Formula	Space group	Case	Method	Remark	Result	expt.
Ni₂Ga₂Sn	P3̄m1	(0001) biaxial strain, ε = -1.5%	PBEsol+DMFT	-	electronic specific-heat coefficient γ 3.080 mJ/(mol K²)	-
Ta2NbAu6	R-3m	-	PBEsol+DMFT	-	electronic specific-heat coefficient γ 6.318 mJ/(mol K²)	-
Pd₅B	P2₁/c	-	DFT (r2SCAN)	-	E_hull 0.0 meV per atom; E_coh 4.68 eV per atom; D(EF) 0.31 per eV per atom; bare linear specific-heat coefficient γb 4.38 mJ/(mol K²); density ρ 10.86 g/cm^3	-
La2PdPtGa2N2	P-4m2	1 + 1 superlattice	PBEsol+DMFT	-	electronic specific-heat coefficient γ 5.088 mJ/(mol K²)	-
amorphous Zr₀.₅La₀.₃Hf₀.₂O₁.₈₅	-	-	r2SCAN+rVV10	a learned potential made the glass	phonon contribution to the entropy at 300 K 2.57 k_B per atom; vibrational zero-point energy 62.4 meV per atom	-
Ca₂Pd₂Pt₂P₃	I4̄m2	-	DFT (r2SCAN)	-	E_hull 0.0 meV per atom; E_coh 4.83 eV per atom; D(EF) 0.34 per eV per atom; bare linear specific-heat coefficient γb 7.20 mJ/(mol K²); density ρ 8.02 g/cm^3; E_form (SOC) -1.047 eV per atom	-
MgRh₂Ga	P4/mmm	-	DFT (r2SCAN)	-	E_hull 9 meV per atom; E_coh 4.58 eV per atom; D(EF) 0.29 per eV per atom; bare linear specific-heat coefficient γb 2.76 mJ/(mol K²); density ρ 8.97 g/cm^3	-
Ba₂Nb₅O₉	P4/mmm	-	DFT (r2SCAN)	-	E_hull 0.0 meV per atom; E_coh 6.68 eV per atom; D(EF) 0.14 per eV per atom; bare linear specific-heat coefficient γb 5.4 mJ/(mol K²); density ρ 6.86 g/cm^3	-
BaRh₂In	P6₃/mmc	-	DFT (r2SCAN)	-	E_coh 4.22 eV per atom; D(EF) 0.85 per eV per atom; bare linear specific-heat coefficient γb 8.00 mJ/(mol K²); density ρ 7.33 g/cm^3	-
ScP2S6	R3	-	r2SCAN+rVV10	-	CV at 50 K 46.8 J/(mol K); CV at 100 K 106.2 J/(mol K); CV at 200 K 167.4 J/(mol K); CV at 298 K 192.6 J/(mol K); CV at 600 K 215.1 J/(mol K); CV at 1000 K 221.4 J/(mol K)	-
Mn₂NiAl₂B₂	Cmmm	-	PBEsol+DMFT	-	electronic specific-heat coefficient γ 12.166 mJ/(mol K²)	-
Nb₈Al	Fmmm	-	DFT (r2SCAN)	-	E_hull 54 meV per atom; E_coh 6.18 eV per atom; D(EF) 0.94 per eV per atom; bare linear specific-heat coefficient γb 19.89 mJ/(mol K²); density ρ 7.98 g/cm^3	-
Sc₄Zn	I4/mmm	-	DFT (r2SCAN)	-	E_hull 56 meV per atom; E_coh 3.64 eV per atom; D(EF) 0.83 per eV per atom; bare linear specific-heat coefficient γb 9.80 mJ/(mol K²); density ρ 3.59 g/cm^3	-
NiZnGe	Imma	-	PBEsol+DMFT	-	electronic specific-heat coefficient γ 4.026 mJ/(mol K²)	-
Ta₅Ge	P3̄c1	-	PET-MAD, harmonic, on a structure that the potential relaxed and DFT didn't	-	upper-to-lower edge frequency ratio of the lowest phonon band gap (machine-learning potential, 1 if no gap) 1; zero-point vibrational energy (ZPVE) from a machine-learning interatomic potential 24.8 meV per atom; harmonic lattice entropy at 298 K from ML force field phonons 228.0 J/(mol K)	-
L12 Ni₃Ge	-	-	r2SCAN, quasi-harmonic to first order, at constant pressure, with the electrons' part, if any	-	Cp(300 K) from r2SCAN 96.0 J/(mol K)	-
Yb₂IrIn₈	P4/mmm	-	DFT (r2SCAN)	-	phonon contribution to the entropy (T = 50 K) 85 J/(mol K); phonon contribution to the entropy (T = 100 K) 218 J/(mol K); phonon contribution to the entropy (T = 200 K) 389 J/(mol K); phonon contribution to the entropy (T = 298 K) 496 J/(mol K); phonon contribution to the entropy (T = 600 K) 685 J/(mol K); phonon contribution to the entropy (T = 1000 K) 825 J/(mol K)	-
CaBiUO₂	I4mm	-	DFT (r2SCAN)	-	E_hull 4 meV per atom; E_coh 5.69 eV per atom; D(EF) 0.22 per eV per atom; bare linear specific-heat coefficient γb 2.60 mJ/(mol K²); density ρ 8.33 g/cm^3; E_form (SOC) -2.605 eV per atom	-
Co₀.₅₇P₀.₂₅Ta₀.₁₈ glass	-	-	DFT (r2SCAN)	a learned potential made the glass	phonon contribution to the entropy at 300 K 3.44 k_B per atom; vibrational zero-point energy 41.1 meV per atom	-
Pt₅In	C2/m	-	DFT (r2SCAN)	-	E_hull 25 meV per atom; E_coh 5.40 eV per atom; D(EF) 0.96 per eV per atom; bare linear specific-heat coefficient γb 13.50 mJ/(mol K²); density ρ 18.96 g/cm^3; E_form (SOC) -0.242 eV per atom	-
Bi₂MnRuO₈	Cmmm	-	r2SCAN+U	-	E_hull 141 meV per atom; D(EF) 0.16 per eV per atom; bare linear specific-heat coefficient γb 4.4 mJ/(mol K²); density ρ 7.78 g/cm^3; E_form (SOC) -1.207 eV per atom	-
rock salt InN	Fm3̄m	-	DFT (r2SCAN)	-	phonon contribution to the entropy (T = 50 K) 2.8 J/(mol K); phonon contribution to the entropy (T = 100 K) 12.0 J/(mol K); phonon contribution to the entropy (T = 200 K) 31.4 J/(mol K); phonon contribution to the entropy (T = 298 K) 47.0 J/(mol K); phonon contribution to the entropy (T = 600 K) 78.6 J/(mol K); phonon contribution to the entropy (T = 1000 K) 103.4 J/(mol K)	InN (P63mc): standard entropy = 10.4 cal/(mol K) (298.15 K)
CsCl-type MgRh	Pm-3m	-	DFT (r2SCAN)	-	phonon contribution to the entropy (T = 50 K) 5.0 J/(mol K); phonon contribution to the entropy (T = 100 K) 17.8 J/(mol K); phonon contribution to the entropy (T = 200 K) 41.6 J/(mol K); phonon contribution to the entropy (T = 298 K) 58.8 J/(mol K); phonon contribution to the entropy (T = 600 K) 92.0 J/(mol K); phonon contribution to the entropy (T = 1000 K) 117.2 J/(mol K)	-
Pd₃Cu₂Sb	P2/m	-	PBEsol+DMFT	-	electronic specific-heat coefficient γ 4.872 mJ/(mol K²)	-
YScRh4Ga2	P4/mmm	-	DFT (r2SCAN)	-	E_hull 37 meV per atom; E_coh 5.38 eV per atom; D(EF) 0.15 per eV per atom; bare linear specific-heat coefficient γb 2.80 mJ/(mol K²); density ρ 9.10 g/cm^3	-
Ni₃Si	Pm3̄m	-	PBEsol+DMFT	-	electronic specific-heat coefficient γ 7.128 mJ/(mol K²)	-
LiNbO2	R3m	-	DFT (r2SCAN)	-	phonon contribution to the entropy (T = 50 K) 1.2 J/(mol K); phonon contribution to the entropy (T = 100 K) 8.0 J/(mol K); phonon contribution to the entropy (T = 200 K) 32.8 J/(mol K); phonon contribution to the entropy (T = 298 K) 58.8 J/(mol K); phonon contribution to the entropy (T = 600 K) 118.0 J/(mol K); phonon contribution to the entropy (T = 1000 K) 166.4 J/(mol K)	-
YTa2N4	Cmcm	-	DFT (r2SCAN)	-	E_hull 0.0 meV per atom; E_coh 7.17 eV per atom; D(EF) 0.16 per eV per atom; bare linear specific-heat coefficient γb 2.66 mJ/(mol K²); density ρ 10.3 g/cm^3; E_form (SOC) -1.563 eV per atom	-
Sr₂NiO₃Cl	P4/nmm	(100) facet, 5.7 Å thick film	PBEsol+DMFT	-	electronic specific-heat coefficient γ 32.998 mJ/(mol K²)	-
Ca₅Cr₃O₁₃	P6₃/m	double counting: following, bands: pbesol, kelvin: 600	PBEsol+DMFT at 600 K	-	share of the density of states projected onto magnetic ions at the poorer gap edge in dynamical mean-field theory (0 if there is no gap or a wide band sets it) 0.00 %; electronic heat capacity coefficient by DMFT 128 mJ/(mol K²)	-
ZrTi₂Te₄	C2/m	-	r2SCAN+rVV10	-	E_hull 21 meV per atom; E_coh 4.61 eV per atom; D(EF) 0.45 per eV per atom; bare linear specific-heat coefficient γb 7.42 mJ/(mol K²); density ρ 6.43 g/cm^3; E_form (SOC) -0.916 eV per atom	-
LaCoGa₃	I4mm	-	PBEsol+DMFT	-	electronic specific-heat coefficient γ 13.485 mJ/(mol K²)	-